Crystal & Symmetry & Method & Ce(III) 5d level depth below EC (est.) [eV] \\
\hline
SrAl₂S₄ (strontium aluminum sulfide) & Fddd & r2SCAN+U, at the ground state's structure & 1.70 \\
YOF & P2₁/c & PBEsol, at the ground state's structure & 0.63 \\
BaCdCl₄ (barium cadmium chloride) & I4₁/a & r2SCAN+U, at the ground state's structure & 1.00 \\
SrCaSiO₄ & P2₁/c & PBEsol, at the ground state's structure & 0.71 \\
ordered CsBa₀.₅Sr₀.₅I₃ & P2₁/c & r2SCAN+U, at the ground state's structure & 2.10 \\